Computed values

formula; space group; method; bulk modulus [GPa]
monoclinic Ca₃Co₂Si₄O₁₄; Cm; r2SCAN+U; 78
triclinic Y₄Zr₃O₁₂; P-1; r2SCAN meta-GGA; 169
tetragonal LiBeAs; P4/nmm; r2SCAN+rVV10; 58
monoclinic silver diphosphide; P2₁/c; r2SCAN+rVV10; 77
hexagonal Mo₂Co₃Al; P6₃/mmc; PET-OMat-S (machine-learned potential); 219
orthorhombic InIrS; Pmn2₁; r2SCAN meta-GGA; 116
tetragonal ZrRu₄Sn₃; I4/mmm; r2SCAN meta-GGA; 200
rhombohedral CaSnB₂S₆; R-3; r2SCAN meta-GGA; 56